ordered Cs₀.₅K₀.₅ZnAs in P3̄m1, (112̄0) surface plane, thickness t = 6.3 Å by GGA-PBEsol -> surface electron affinity 2.83 eV
V₃Ni₄P₄ in Pm by r²SCAN -> bulk modulus 184 GPa